{"formula": "sodium actinium titanium oxide (NaAcTi2O6)", "sg": "Imm2, No. 44", "xc": "r2SCAN meta-GGA", "Vzz at the Na nucleus [×10²¹ V/m²]": -0.33, "asymmetry parameter η of the Na EFG tensor": 0.34, "Na quadrupolar coupling magnitude [MHz]": 0.824, "highest-frequency Na NQR line [MHz]": 0.420, "Vzz at the Ac nucleus [×10²¹ V/m²]": -2.64, "asymmetry parameter η of the Ac EFG tensor": 0.60}
{"formula": "Ba6Bi2PS", "sg": "P2_1/c, No. 14", "xc": "r²SCAN+rVV10", "Vzz at the S nucleus [×10²¹ V/m²]": -1.50, "asymmetry parameter η of the S EFG tensor": 0.92, "S quadrupolar coupling magnitude [MHz]": 2.51, "highest-frequency S NQR line [MHz]": 1.42}
{"formula": "calcium zirconium tungsten oxide (CaZrWO6)", "sg": "P-31c, No. 163", "xc": "r2SCAN meta-GGA", "Vzz at the Ca nucleus [×10²¹ V/m²]": 0.127, "asymmetry parameter η of the Ca EFG tensor": 0.00, "Ca quadrupolar coupling magnitude [MHz]": 0.125, "highest-frequency Ca NQR line [MHz]": 0.027, "Vzz at the Zr nucleus [×10²¹ V/m²]": 5.60, "asymmetry parameter η of the Zr EFG tensor": 0.00}
{"formula": "manganese thorium telluride (MnThTe3)", "sg": "Cmcm, No. 63", "xc": "r²SCAN+rVV10", "Vzz at the Mn nucleus [×10²¹ V/m²]": -4.52, "asymmetry parameter η of the Mn EFG tensor": 0.06, "Mn quadrupolar coupling magnitude [MHz]": 36.1, "highest-frequency Mn NQR line [MHz]": 10.8, "Vzz at the Th nucleus [×10²¹ V/m²]": -13.6, "asymmetry parameter η of the Th EFG tensor": 0.71}
{"formula": "Sc4Pt2Sn", "sg": "P63/mmc", "xc": "r2SCAN meta-GGA", "Vzz at the Sn nucleus [×10²¹ V/m²]": 21.4, "asymmetry parameter η of the Sn EFG tensor": 0.00}
{"formula": "Sc4O3N", "sg": "Pm-3m", "xc": "r2SCAN meta-GGA", "Vzz at the O nucleus [×10²¹ V/m²]": 0.48, "asymmetry parameter η of the O EFG tensor": 0.00, "O quadrupolar coupling magnitude [MHz]": 0.294, "highest-frequency O NQR line [MHz]": 0.088, "Vzz at the N nucleus [×10²¹ V/m²]": 0.00}
{"formula": "francium iron vanadium fluoride (FrFeVF6)", "sg": "Imma, No. 74", "xc": "r²SCAN+U", "Vzz at the Fr nucleus [×10²¹ V/m²]": 1.34, "asymmetry parameter η of the Fr EFG tensor": 0.82, "Vzz at the Fe nucleus [×10²¹ V/m²]": 17.0, "asymmetry parameter η of the Fe EFG tensor": 0.18, "Vzz at the V nucleus [×10²¹ V/m²]": -8.41, "asymmetry parameter η of the V EFG tensor": 0.09}
{"formula": "BaNi3Si2", "sg": "C2/m", "xc": "r2SCAN meta-GGA", "Vzz at the Ba nucleus [×10²¹ V/m²]": -13.6, "asymmetry parameter η of the Ba EFG tensor": 0.24, "Ba quadrupolar coupling magnitude [MHz]": 77.4, "highest-frequency Ba NQR line [MHz]": 39.1}
{"formula": "intermetallic LaAg4ZnAl2", "sg": "R-3m, No. 166", "xc": "r2SCAN meta-GGA", "Vzz at the La nucleus [×10²¹ V/m²]": -0.72, "asymmetry parameter η of the La EFG tensor": 0.00, "La quadrupolar coupling magnitude [MHz]": 3.60, "highest-frequency La NQR line [MHz]": 0.771, "Vzz at the Zn nucleus [×10²¹ V/m²]": 0.67, "asymmetry parameter η of the Zn EFG tensor": 0.00}
{"formula": "barium palladium oxide (Ba4PdO6)", "sg": "R-3c, No. 167", "xc": "r2SCAN meta-GGA", "Vzz at the O nucleus [×10²¹ V/m²]": 13.3, "asymmetry parameter η of the O EFG tensor": 0.15, "O quadrupolar coupling magnitude [MHz]": 8.26, "highest-frequency O NQR line [MHz]": 2.47}
{"formula": "Ti4Pd4Zn", "sg": "I4/mmm", "xc": "r2SCAN meta-GGA", "Vzz at the Ti nucleus [×10²¹ V/m²]": 0.28, "asymmetry parameter η of the Ti EFG tensor": 0.67, "Ti quadrupolar coupling magnitude [MHz]": 1.65, "highest-frequency Ti NQR line [MHz]": 0.336, "Vzz at the Pd nucleus [×10²¹ V/m²]": 2.88, "asymmetry parameter η of the Pd EFG tensor": 0.27}
{"formula": "B2EuO6Rb3", "sg": "Pnnm, No. 58", "xc": "r2SCAN meta-GGA", "Vzz at the B nucleus [×10²¹ V/m²]": 2.59, "asymmetry parameter η of the B EFG tensor": 0.03, "B quadrupolar coupling magnitude [MHz]": 2.54, "highest-frequency B NQR line [MHz]": 1.27}
{"formula": "sodium chromium iridium sulfide (Na2CrIr2S6)", "sg": "C2/m, No. 12", "xc": "r2SCAN meta-GGA", "Vzz at the Na nucleus [×10²¹ V/m²]": -0.25, "asymmetry parameter η of the Na EFG tensor": 0.53, "Na quadrupolar coupling magnitude [MHz]": 0.637, "highest-frequency Na NQR line [MHz]": 0.333, "Vzz at the Cr nucleus [×10²¹ V/m²]": 1.55, "asymmetry parameter η of the Cr EFG tensor": 0.63}
{"formula": "Fe4(C2O4)(PO4)2·2H2O", "sg": "P2_1/c, No. 14", "xc": "r²SCAN+U+rVV10", "Vzz at the C nucleus [×10²¹ V/m²]": 3.76, "asymmetry parameter η of the C EFG tensor": 0.38, "Vzz at the P nucleus [×10²¹ V/m²]": 1.98, "asymmetry parameter η of the P EFG tensor": 0.85}
{"formula": "intermetallic CaSc2Au4In", "sg": "R-3m, No. 166", "xc": "r2SCAN meta-GGA", "Vzz at the Ca nucleus [×10²¹ V/m²]": -1.75, "asymmetry parameter η of the Ca EFG tensor": 0.00, "Ca quadrupolar coupling magnitude [MHz]": 1.73, "highest-frequency Ca NQR line [MHz]": 0.371, "Vzz at the Sc nucleus [×10²¹ V/m²]": 2.53, "asymmetry parameter η of the Sc EFG tensor": 0.00}
{"formula": "Al2GeMgN4", "sg": "I-42m, No. 121", "xc": "r2SCAN meta-GGA", "Vzz at the N nucleus [×10²¹ V/m²]": 3.75, "asymmetry parameter η of the N EFG tensor": 0.71, "N quadrupolar coupling magnitude [MHz]": 1.85, "highest-frequency N NQR line [MHz]": 1.72}
{"formula": "CaFeO7P2", "sg": "P2_1/c, No. 14", "xc": "r²SCAN+U", "Vzz at the Ca nucleus [×10²¹ V/m²]": 0.92, "asymmetry parameter η of the Ca EFG tensor": 0.83, "Ca quadrupolar coupling magnitude [MHz]": 0.911, "highest-frequency Ca NQR line [MHz]": 0.181, "Vzz at the Fe nucleus [×10²¹ V/m²]": 14.8, "asymmetry parameter η of the Fe EFG tensor": 0.38}
{"formula": "barium ruthenium osmium oxide (Ba2RuOsO6)", "sg": "R-3m, No. 166", "xc": "r2SCAN meta-GGA", "Vzz at the Ru nucleus [×10²¹ V/m²]": 6.45, "asymmetry parameter η of the Ru EFG tensor": 0.00, "Ru quadrupolar coupling magnitude [MHz]": 71.7, "highest-frequency Ru NQR line [MHz]": 21.5}
{"formula": "calcium magnesium bromide (CaMg3Br8)", "sg": "R-3m, No. 166", "xc": "r²SCAN+rVV10", "Vzz at the Ca nucleus [×10²¹ V/m²]": 0.73, "asymmetry parameter η of the Ca EFG tensor": 0.00, "Ca quadrupolar coupling magnitude [MHz]": 0.716, "highest-frequency Ca NQR line [MHz]": 0.154, "Vzz at the Mg nucleus [×10²¹ V/m²]": 0.28, "asymmetry parameter η of the Mg EFG tensor": 0.82}
{"formula": "Sr3NAt3", "sg": "C2/m", "xc": "r²SCAN+rVV10", "Vzz at the N nucleus [×10²¹ V/m²]": 1.65, "asymmetry parameter η of the N EFG tensor": 0.27, "N quadrupolar coupling magnitude [MHz]": 0.815, "highest-frequency N NQR line [MHz]": 0.666}
{"formula": "strontium copper fluoride (SrCuF6)", "sg": "P-1, No. 2", "xc": "r2SCAN meta-GGA", "Vzz at the Sr nucleus [×10²¹ V/m²]": 3.96, "asymmetry parameter η of the Sr EFG tensor": 0.72, "Sr quadrupolar coupling magnitude [MHz]": 29.2, "highest-frequency Sr NQR line [MHz]": 4.65, "Vzz at the Cu nucleus [×10²¹ V/m²]": -13.3, "asymmetry parameter η of the Cu EFG tensor": 0.15}
{"formula": "thallium cadmium tin sulfide (Tl2CdSnS4)", "sg": "I-42m, No. 121", "xc": "r²SCAN+rVV10", "Vzz at the S nucleus [×10²¹ V/m²]": 11.0, "asymmetry parameter η of the S EFG tensor": 0.51, "S quadrupolar coupling magnitude [MHz]": 18.4, "highest-frequency S NQR line [MHz]": 9.60}
{"formula": "Cl3Nd3O6U", "sg": "P6_3/m, No. 176", "xc": "r2SCAN meta-GGA", "Vzz at the U nucleus [×10²¹ V/m²]": -106, "asymmetry parameter η of the U EFG tensor": 0.00, "Vzz at the O nucleus [×10²¹ V/m²]": 1.13, "asymmetry parameter η of the O EFG tensor": 0.29, "O quadrupolar coupling magnitude [MHz]": 0.700, "highest-frequency O NQR line [MHz]": 0.207}
{"formula": "K2TlAgF6", "sg": "P21/c", "xc": "r2SCAN meta-GGA", "Vzz at the Ag nucleus [×10²¹ V/m²]": -1.63, "asymmetry parameter η of the Ag EFG tensor": 0.50}